Computed values

When YBO3 (space group P-1, #2) (at 300 K) is calculated with r²SCAN, the 50% thermal conductivity accumulation frequency is 77 cm⁻¹ and the 90% thermal conductivity accumulation frequency is 207 cm⁻¹. When Li4WO5 (space group P-1, #2) (at 300 K) is calculated with r²SCAN, the 50% thermal conductivity accumulation frequency is 57 cm⁻¹ and the 90% thermal conductivity accumulation frequency is 321 cm⁻¹. We ran r²SCAN on hcp Ag (at 300 K) and found that its 50% thermal conductivity accumulation frequency is 82 cm⁻¹ and its 90% thermal conductivity accumulation frequency is 121 cm⁻¹. When Ge2SiAs3 (space group C2/m, #12) (at 600 K) is calculated with r2SCAN+rVV10, the 50% thermal conductivity accumulation frequency is 52 cm⁻¹ and the 90% thermal conductivity accumulation frequency is 111 cm⁻¹. We ran r²SCAN on Sr6YSc(BO3)6 (space group R-3, #148) (at 300 K) and found that its 50% thermal conductivity accumulation frequency is 53 cm⁻¹ and its 90% thermal conductivity accumulation frequency is 195 cm⁻¹. We ran r2SCAN+rVV10 on Sr2Ca2As2O (space group I4/mmm, #139) (at 300 K) and found that its 50% thermal conductivity accumulation frequency is 64 cm⁻¹ and its 90% thermal conductivity accumulation frequency is 217 cm⁻¹. We ran r2SCAN+U on Y2CoTiO6 (space group P21/c, #14) (at 600 K) and found that its 50% thermal conductivity accumulation frequency is 63 cm⁻¹ and its 90% thermal conductivity accumulation frequency is 226 cm⁻¹. When LaTmO3 (space group Pnma) (at 300 K) is calculated with r²SCAN, the 50% thermal conductivity accumulation frequency is 48 cm⁻¹ and the 90% thermal conductivity accumulation frequency is 221 cm⁻¹. When Co3MnO8 (space group R-3m, #166) (at 300 K) is calculated with r2SCAN+U+rVV10, the 50% thermal conductivity accumulation frequency is 118 cm⁻¹ and the 90% thermal conductivity accumulation frequency is 282 cm⁻¹. When Rb2Nb6VCl18 (space group R-3, #148) (at 300 K) is calculated with r2SCAN+U, the 50% thermal conductivity accumulation frequency is 31 cm⁻¹ and the 90% thermal conductivity accumulation frequency is 102 cm⁻¹. We ran r²SCAN on Sr3SiO5 (space group P4/ncc, #130) (at 600 K) and found that its 50% thermal conductivity accumulation frequency is 61 cm⁻¹ and its 90% thermal conductivity accumulation frequency is 354 cm⁻¹. When NiPdGaF6 (space group C2/c, #15) (at 600 K) is calculated with r2SCAN+U, the 50% thermal conductivity accumulation frequency is 48 cm⁻¹ and the 90% thermal conductivity accumulation frequency is 175 cm⁻¹. We ran r²SCAN on zircon ErVO4 (at 300 K) and found that its 50% thermal conductivity accumulation frequency is 65 cm⁻¹ and its 90% thermal conductivity accumulation frequency is 184 cm⁻¹. We ran r2SCAN+rVV10 on MgCd2Se3 (space group Imm2, #44) (at 300 K) and found that its 50% thermal conductivity accumulation frequency is 28 cm⁻¹ and its 90% thermal conductivity accumulation frequency is 69 cm⁻¹. We ran r²SCAN on NaGdO2 (space group I41/amd, #141) (at 600 K) and found that its 50% thermal conductivity accumulation frequency is 48 cm⁻¹ and its 90% thermal conductivity accumulation frequency is 253 cm⁻¹. We ran r²SCAN on KAuO (space group I4/mmm, #139) (at 300 K) and found that its 50% thermal conductivity accumulation frequency is 27 cm⁻¹ and its 90% thermal conductivity accumulation frequency is 77 cm⁻¹. When AsSe2 (space group C2, #5) (at 300 K) is calculated with r2SCAN+rVV10, the 50% thermal conductivity accumulation frequency is 32 cm⁻¹ and the 90% thermal conductivity accumulation frequency is 97 cm⁻¹. We ran r²SCAN on NbSb3O8 (space group Pc, #7) (at 300 K) and found that its 50% thermal conductivity accumulation frequency is 55 cm⁻¹ and its 90% thermal conductivity accumulation frequency is 236 cm⁻¹. When Sr2FeO3Br (space group P4/nmm, #129) (at 300 K) is calculated with r2SCAN+U+rVV10, the 50% thermal conductivity accumulation frequency is 63 cm⁻¹ and the 90% thermal conductivity accumulation frequency is 295 cm⁻¹. We ran r²SCAN on MgPd3O6 (space group Cmmm, #65) (at 300 K) and found that its 50% thermal conductivity accumulation frequency is 79 cm⁻¹ and its 90% thermal conductivity accumulation frequency is 235 cm⁻¹. We ran r²SCAN on BaCuCrSe3 (space group P21/m) (at 300 K) and found that its 50% thermal conductivity accumulation frequency is 35 cm⁻¹ and its 90% thermal conductivity accumulation frequency is 102 cm⁻¹. We ran r²SCAN on SrCaSn2O6 (space group Pmn21, #31) (at 600 K) and found that its 50% thermal conductivity accumulation frequency is 68 cm⁻¹ and its 90% thermal conductivity accumulation frequency is 383 cm⁻¹. When Ba2CePtO6 (space group Fm-3m, #225) (at 600 K) is calculated with r²SCAN, the 50% thermal conductivity accumulation frequency is 76 cm⁻¹ and the 90% thermal conductivity accumulation frequency is 276 cm⁻¹. We ran r2SCAN+rVV10 on ZrSeS (space group P3m1, #156) (at 300 K) and found that its 50% thermal conductivity accumulation frequency is 47 cm⁻¹ and its 90% thermal conductivity accumulation frequency is 123 cm⁻¹.